Simulation summary

Task: estimate the r2SCAN meta-GGA result for δ-AuSn.
Answer: cell volume V 92.16 Å³ and number of formula units Z 2

Task: estimate the r²SCAN+rVV10 result for Ge<sub>2</sub>P<sub>2</sub>Te<sub>5</sub> (P-3m1).
Answer: cell volume V (9 atoms) 236.0 Å³